First-principles data

When Na3CePa2Te6 [No. 12] is calculated with r2SCAN+rVV10, the PDOS(E_F) of cerium 5d orbitals per eV per atom of Ce is 0.52, the PDOS(E_F) of cerium 4f orbitals per eV per atom of Ce is 0.87, the PDOS(E_F) of protactinium 6d orbitals per eV per atom of Pa is 0.51, the PDOS(E_F) of protactinium 5f orbitals per eV per atom of Pa is 2.10, the PDOS(E_F) of tellurium 5s orbitals per eV per atom of Te is 0.004 and the PDOS(E_F) of tellurium 5p orbitals per eV per atom of Te is 0.065.